DFT results

With OFR2, we obtain for SrS2 in Immm a cell volume of 155.4 Å³, a number of formula units Z of 2 and a volume per atom of 25.90 Å³.
With r2SCAN meta-GGA, we obtain for Co2NiPd2Pt5Cu6 in P1 a cell volume (16 atoms) of 210.8 Å³.
With PET-OMat-S (machine-learned potential), we obtain for Hf6GeAs2 in P-62m a cell volume of 174.7 Å³ and a number of formula units Z of 1.
With BLYP, we obtain for MgInSc2Ni in Cmcm a cell volume of 416.4 Å³ and a number of formula units Z of 4.
With r2SCAN+D3(BJ), we obtain for Al3GaSe2S2 in Cm (remark: doubtful) a cell volume (16 atoms) of 386.0 Å³.
With r2SCAN meta-GGA, we obtain for Co6GeSi in P4/mmm a cell volume of 87.92 Å³, a number of formula units Z of 1 and a volume per atom of 10.99 Å³.
With PW91, we obtain for ZnO a cell volume of 49.08 Å³, a number of formula units Z of 2 and a volume per atom of 12.27 Å³.
Calculations on LiTlTe in P4/nmm with r2SCAN+rVV10 yield a cell volume (Z = 2) of 169.6 Å³ and a volume per atom of 28.27 Å³.
Calculations on Sn4SSe2Te in C2/m with r2SCAN meta-GGA yield a cell volume (16 atoms) of 443.9 Å³ and a volume per atom of 27.74 Å³.
Calculations on Cs6Sb2Se7 in P2_1 with HSE06+D3 yield a cell volume of 1187 Å³ and a number of formula units Z of 2.
Calculations on PdPtB in P2/m with GGA-PBEsol yield a cell volume of 75.88 Å³ and a number of formula units Z of 2.
With r2SCAN meta-GGA, we obtain for L12 Ni3Co in Pm-3m a cell volume of 42.45 Å³, a number of formula units Z of 1 and a volume per atom of 10.61 Å³.
With GGA-PBEsol, we obtain for RhAl2 in I4/mmm (remark: doubtful: it relaxed to a cell whose proportions differ from the given one's by over 8%) a cell volume of 83.58 Å³ and a number of formula units Z of 2.
With r2SCAN0, we obtain for monoclinic Ba2TiO4 a cell volume (Z = 4) of 492.2 Å³.
Calculations on SnZnSeTe in R3m with PET-OMAD-S (machine-learned potential) yield a cell volume (hexagonal axes) of 291.6 Å³ and a number of atoms in the cell of 12.
With HSE06 hybrid DFT, we obtain for NiZn13 in C2/m a cell volume (28 atoms) of 405.8 Å³ and a volume per atom of 14.49 Å³.
Calculations on ZrB2 in I4_1/amd with GGA-PBE yield a cell volume (12 atoms) of 123.2 Å³ and a volume per atom of 10.27 Å³.
Calculations on Ba4MgAgSn4 in Cm with PET-OMat-S (machine-learned potential) yield a cell volume (20 atoms) of 704.3 Å³ and a volume per atom of 35.22 Å³.
Calculations on CoSi in Pnma with DFT-LDA yield a cell volume of 88.46 Å³, a number of formula units Z of 4 and a volume per atom of 11.06 Å³.
With MACE-MPA-0 (machine-learned potential), we obtain for MgCd2S3 in Immm a cell volume of 239.0 Å³ and a number of formula units Z of 2.
Calculations on Y3AlN in Pm-3m with r2SCAN+rVV10 yield a cell volume of 107.7 Å³, a number of atoms in the cell of 5 and a volume per atom of 21.53 Å³.
Calculations on Ca2Co3Au in R-3m with r2SCAN+rVV10 yield a cell volume (hexagonal axes) of 303.6 Å³ and a number of formula units Z of 3.
With GGA-PBEsol, we obtain for Ti2Mg in C2/m a cell volume (6 atoms) of 110.0 Å³.
Calculations on EuHg3 in P63/mmc with r2SCAN meta-GGA yield a cell volume of 207.6 Å³ and a number of formula units Z of 2.